First-principles data

Crystal; Space group; Method; Remark; Result
Hf2SnSiO8; P2/m; PBEsol; -; "cell volume 134.5 Å³; number of formula units Z 1"
FeMn₃Ba₂Ge₄; P4₂/nnm; r²SCAN; -; unit cell volume (Z = 2) 440.2 Å³
B2 NbRu; -; PBE; -; unit-cell volume (2 atoms) 32.08 Å³
TaSi₆CGe₆; R3m; r²SCAN; -; unit cell volume (hexagonal axes, 42 atoms) 840.5 Å³
In2GaAlSb4; Cm; LDA; -; volume of the unit cell (16 atoms) 498.9 Å³
Cu₃BeTe₄; P4̄3m; HSE06; -; unit cell volume (8 atoms) 195.1 Å³
InLiNa₂Br₂Cl₄; P1; LDA; -; "unit cell volume (10 atoms) 244.1 Å³; volume per atom 24.41 Å³"
Ga₂CoMgBa; P4/mmm; r²SCAN; -; "conventional cell volume 107.8 Å³; number of atoms in the cell 5"
LaY2Al3O9; P-3m1; SevenNet-0 (machine-learned potential); -; "unit cell volume 158.3 Å³; number of formula units Z 1"
ScGaAlN3; Cc; PBEsol; -; volume of the unit cell (24 atoms) 284.8 Å³
YAuS2; P2/m; PBEsol; -; unit cell volume (Z = 2) 179.3 Å³
Th₄Sb₃N₄; Amm2; r²SCAN; -; "cell volume 509.7 Å³; number of formula units Z 2"
Ta2CS; P63/mmc; r²SCAN; -; "unit cell volume (8 atoms) 109.2 Å³; volume per atom 13.65 Å³"
BiOF; R3̄m; r²SCAN; -; "cell volume V (hexagonal axes) 278.6 Å³; number of formula units Z 6"
Mo₄TeS₇; R3m; r²SCAN+rVV10; -; "cell volume (hexagonal axes) 692.0 Å³; number of atoms in the cell 36"
Zr₂LaKO₆; Pmm2; r²SCAN; -; volume of the unit cell (Z = 1) 142.1 Å³
Ga₃Co₂Ti; Cmcm; HSE06; -; "unit cell volume (24 atoms) 330.7 Å³; volume per atom 13.78 Å³"
AlGaIn₂O₆; P6̄m2; PBE; -; unit cell volume (10 atoms) 115.9 Å³
NaKPH; P3m1; PBEsol; -; "conventional cell volume (4 atoms) 89.38 Å³; volume per atom 22.35 Å³"
CdMgSi₂As₄; Ama2; r²SCAN; -; "conventional cell volume 771.8 Å³; number of formula units Z 4"
Cs2SnAs2Se6; P-3; vdW-DF3-opt2; -; "unit cell volume 354.4 Å³; number of atoms in the cell 11; volume per atom 32.22 Å³"
Ag₄PdCu; C2/m; r²SCAN+SOC; -; "unit cell volume 190.9 Å³; number of formula units Z 2"
Pr₂CeRb₃S₆; C2/m; r²SCAN+rVV10; -; "conventional cell volume 709.7 Å³; number of atoms in the cell 24"
RaTe; Fm3̄m; PBE; -; conventional cell volume (8 atoms) 383.8 Å³
Fe₃Hf; R3̄m; r²SCAN; -; conventional cell volume (hexagonal axes, 36 atoms) 502.2 Å³
Cu₂TaMg; Pmmm; r²SCAN; -; "unit cell volume (Z = 1) 59.50 Å³; volume per atom 14.87 Å³"
NbTa₃C₄; C2/m; LDA; -; "volume of the conventional unit cell 172.4 Å³; number of formula units Z 2; volume per atom 10.78 Å³"
Al₅Ti₃Pt₂; P4/mmm; r²SCAN; -; "unit-cell volume 154.1 Å³; number of formula units Z 1"
NbTiO4; I-4m2; PBE; -; "unit cell volume 150.4 Å³; number of atoms in the cell 12"
Al₈CoFeMn₂; I4/mmm; HSE06; doubtful; "unit cell volume 310.0 Å³; number of atoms in the cell 24; volume per atom 12.92 Å³"
Ti₃VC₄; I4/mmm; GFN1-xTB (tight binding); -; "cell volume 148.6 Å³; number of atoms in the cell 16"
TiHfCN; P2/m; PBEsol; -; "unit cell volume 85.85 Å³; number of atoms in the cell 8; volume per atom 10.73 Å³"